Calculated properties

Sn2HgBi2 in P-1, (1 0 0) surface plane, slab thickness = 8.8 Å by hybrid DFT (HSE06) (remark: doubtful: it includes the strain energy of another functional's geometry) -> E_surf 0.3 J/m^2
double perovskite Ba2NiMoO6 in Fm-3m, (110) surface, ending in 2 O over Ba2NiMoO2 by r²SCAN+U -> E_surf 1.0 J/m^2
K2DyReO6 in Fm-3m, (100) surface by DFT (r2SCAN) (remark: may be polar) -> E_surf 1.2 J/m^2
CsFe2Se3 in Cmcm, (0 1 0) surface plane, Cs-terminated, with Se beneath by r²SCAN+rVV10 -> E_surf 0.2 J/m^2
CsCl-type CoGa, (2 2 1) surface plane by DFT (r2SCAN) -> E_surf 1.8 J/m^2
CrSn in R3, (2-1-13) surface plane by DFT (r2SCAN) -> E_surf 0.8 J/m^2
SmMnSi2 in Cmcm, (0 4 1) surface plane by DFT (r2SCAN) -> E_surf 1.3 J/m^2
ZrCuGe in Pnma, (0 0 1) surface plane, slab thickness = 11.0 Å by hybrid DFT (HSE06) (remark: doubtful: it includes the strain energy of another functional's geometry) -> E_surf 2.2 J/m^2
lithium ozonide in Imm2, (0 1 0) surface plane, slab thickness = 5.0 Å by optB88-vdW (remark: doubtful: it includes the strain energy of another functional's geometry) -> E_surf 0.7 J/m^2
RhGa6 in C2/c, (001) surface by DFT (r2SCAN) (remark: perhaps lowered by a distortion) -> E_surf 0.7 J/m^2
antifluorite Mg2Ge in Fm-3m, (331) surface, ending in Mg over Ge by DFT (r2SCAN) -> E_surf 0.8 J/m^2
beta-Zn2V2O7 in C2/m, (021) surface, ending in O over O by DFT (r2SCAN) -> E_surf 0.5 J/m^2